First-principles data

Within r2SCAN+rVV10, hexagonal Ta6O19Te2 (P63/m) is found to have an energy spacing of the two uppermost valence bands of 0.00 eV.

cubic Cr4AlAgS8 (F-43m) (at 300 K) was studied in DFT-r2SCAN, where its median heat-carrier MFP equals 120 nm, its thermal-conductivity-weighted median phonon group velocity equals 2.9 km/s and its median lifetime of heat-carrying phonons equals 43 ps.

trigonal Zn2CaSrGe2 (P-3m1) was studied in DFT-r2SCAN, where its reflectance at 450 nm equals 47 %, its reflectance at 550 nm equals 57 %, its reflectance at 633 nm equals 58 % and its reflectance at 650 nm equals 57 %.

NbMo3 (Fm-3m) was studied in DFT-HSE06, where its V/N equals 15.9 Å^3/atom.

a crystalline Hf3ZrN4 electrode on amorphous ZrO2, interfacial oxygen 4.5 nm⁻² was studied in r2SCAN with HSE06 band edges (remark: a learned potential made the glass; doubtful), where its barrier height Φ_Bp equals 4.024 eV.

Within r2SCAN+rVV10, monoclinic SnTe2Se6 (C2/m) (at 300 K) is found to have a cubic anharmonic force as a percentage of the harmonic force at classical thermal displacements of 17, a four-phonon share of heat-carrying phonon scattering in per cent of 8 and a percentage of lattice thermal conductivity from wave-like tunnelling of 8.

Within DFT-PBEsol, Ba4YSbO8 (Cmmm) is found to have a V/N of 16.9 Å^3/atom.

monoclinic IrNi4Co3 (C2/m) was studied in DFT-r2SCAN, where its product of resistivity and electron mean free path along the least favourable axis equals 12.2 ×10⁻¹⁶ Ω m² and its degree of transport spin polarisation equals 26 %.

Within DFT-r2SCAN, Cu2MnTi3S8 (R-3m) is found to have a distance between the nearest copper and sulfur atoms of 2.25 Å, a distance between the nearest titanium and sulfur atoms of 2.43 Å and a distance between the nearest manganese and sulfur atoms of 2.47 Å.

Within DFT-HSE06, a random solid solution of Te0.875Se0.125O3 (R-3c) is found to have a bandgap calculated with spin–orbit coupling (SOC) of 2.70 eV, a calculated E_g (direct) of 2.74 eV and a calculated bowing parameter b of the energy gap of 1.48 eV.

Within DFT-HSE06, cubic Pd3Hf (Pm-3m) is found to have a density of states N(E) averaged over approximately E_F ± 0.2 eV of 0.129 states/eV per atom.

Within DFT-r2SCAN, tetragonal Au12PtPd3 (P4/mmm) is found to have an unscreened free-carrier plasma energy ħω_p of 6.96 eV, a lowest plasmon frequency of 21.43 eV, a plasmonic FOM (−Re ε/Im ε) at 633 nm of 0.49, a percentage of solar radiation absorbed by an opaque slab of 34 %, a T_vis of a 10 nm film of 32 % and a width of the photon-energy range with hyperbolic dispersion of 0.00 eV.

Within DFT-r2SCAN, hexagonal PtGdAs (P63/mmc) (remark: metallic, and in good metals electrons carry most of the heat) is found to have a K/G of 2.49, a longitudinal speed of sound of 3.99 km/s, a transverse sound velocity of 2.04 km/s, a Debye velocity of 2.29 km/s, a θ_Debye of 248 K and a minimum lattice thermal conductivity of 0.60 W/(m K).

Within r2SCAN+rVV10, monoclinic PuTl2Br2Cl4 (C2/m) is found to have an energy above hull (E_hull) of 16 meV per atom, an E_coh per atom of 3.47 eV atom⁻¹, a ρ of 5.75 g/cc and a ΔE_f with SOC of -1.598 eV atom⁻¹.

Within DFT-r2SCAN, orthorhombic In5PdNiSr (Imm2) is found to have a reflectance at 450 nm of 56 %, a reflectance at 550 nm of 61 %, a reflectance at 633 nm of 62 % and a reflectance at 650 nm of 63 %.

Within DFT-r2SCAN, tetragonal IrRh3Y2Si4 (P-4m2) is found to have a Si 3p electron count per atom (filled states) of 2.8 and a Si 3p-band center vs. E_F (occupied states) of -3.95 eV.

Within DFT-HSE06, triclinic Co2Fe3VP6O24 (P1) is found to have a calculated bandgap of 2.11 eV.

tetragonal Ga2AgPtCa (P4/nmm) was studied in DFT-r2SCAN, where its plasma frequency ω_p equals 5.40 eV, its rms electron group velocity at E_F equals 6.78 ×10⁵ m/s, its figure of merit ρ_0λ equals 11.9 ×10⁻¹⁶ Ω m², its lowest Drude plasma frequency equals 4.25 eV, its maximum Drude plasma frequency equals 5.90 eV and its resistivity scaling figure of merit ρλ for the best axis equals 9.91 ×10⁻¹⁶ Ω m².

Within r2SCAN+rVV10, orthorhombic AlPd2MgBa2 (Ibam) is found to have an average QTAIM charge of Ba of 1.02 e, an average QTAIM charge of Mg of 1.44 e, an average QTAIM charge of Pd of -2.42 e and an average QTAIM charge of Al of 1.37 e.

Within r2SCAN+rVV10, a small hole polaron in tetragonal NaRbS (P4/nmm) is found to have an E_trap of 0.19 eV, a trap level above the valence band edge of 0.64 eV and a distortion energy E_dist of 0.45 eV.

trigonal NiIn7Se8 (P3m1) (close pair) was studied in optPBE-vdW (remark: doubtful: the moment doesn't fit the electron count, so bands are partly filled on this k-mesh), where its total magnetic moment per cell equals 3.763 μ_B and its maximum local spin moment equals 1.113 μ_B.

Within r2SCAN+rVV10, monoclinic PtNi3Te8 (C2/m) is found to have a Ni 3d electron count per atom (filled states) of 8.8, a Ni 3d-band center vs. E_F (occupied states) of -2.54 eV, a Pt 5d electron count per atom (filled states) of 8.8, a Pt 5d-band center vs. E_F (occupied states) of -4.31 eV, a Te 5s electron count per atom (filled states) of 1.9 and a Te 5s-band center vs. E_F (occupied states) of -11.84 eV.

trigonal WS2 (P31m) was studied in r2SCAN+rVV10, where its shear modulus G equals 36 GPa and its Young's modulus E equals 88 GPa. Experimentally, WS2 (P63/mmc) has a Young's modulus of 302.4 GPa (monolayer).

Within r2SCAN+U, orthorhombic PdMgCuO4 (Imma) is found to have a distance between the nearest copper and oxygen atoms of 1.98 Å, a distance between the nearest magnesium and oxygen atoms of 1.98 Å and a distance between the nearest palladium and oxygen atoms of 2.00 Å.

A neutral Zn vacancy in AgZnCr4Se8 (F-43m) (Zn-rich) was studied in DFT-r2SCAN, where its unrelaxed defect formation energy equals 2.59 eV and its net moment change equals -1.4 μ_B.

Within r2SCAN+rVV10, non-crystalline Al0.7B0.25Zr0.05OxNy (N/(N+O) = 0.23) (remark: a learned potential made the glass) is found to have an average Born effective charge of Al of 2.77 e, an average Born effective charge of B of 2.06 e, an average Born effective charge of N of -2.15 e, an average Born effective charge of O of -1.90 e and an average Born effective charge of Zr of 4.55 e.

Within DFT-r2SCAN, tetragonal Rh2SrAs2 (P4/nmm) is found to have a Rh 4d electron count per atom (filled states) of 8.4, a Rh 4d-band center vs. E_F (occupied states) of -2.80 eV, an As 4s electron count per atom (filled states) of 1.6, an As 4s-band center vs. E_F (occupied states) of -11.82 eV, an As 4p electron count per atom (filled states) of 3.7 and an As 4p-band center vs. E_F (occupied states) of -4.08 eV.

monoclinic Zn3HgS2Se2 (Pm) was studied in SOGGA, where its V/N equals 22.0 Å^3/atom.

tetragonal BaBr2F8 (I-4) was studied in DFT-r2SCAN, where its K/G equals 3.28, its longitudinal speed of sound equals 2.69 km/s, its transverse sound velocity equals 1.25 km/s, its Debye velocity equals 1.41 km/s, its θ_Debye equals 163 K and its minimum lattice thermal conductivity equals 0.44 W/(m K).

the Al(110)/MgSiN2(010) interface, coincidence cell 4 was studied in r2SCAN+rVV10 with HSE06 band edges (remark: this method failed a lab check: a barrier's change between two metals on one substrate), where its barrier height Φ_Bn equals 2.58 eV and its barrier height Φ_Bp equals 3.01 eV.

Within DFT-r2SCAN, CuSc2O4 (P-1) is found to have a ρ of 4.33 g/cc, a formation energy ΔE_cp relative to the most competing phases of 111 meV per atom and an E_coh per atom of 6.19 eV atom⁻¹.

Cs2Al2O(PO4)2 (P-1) was studied in DFT-r2SCAN (remark: without LO-TO splitting), where its highest-frequency Γ mode without LO–TO splitting equals 1209 cm^-1.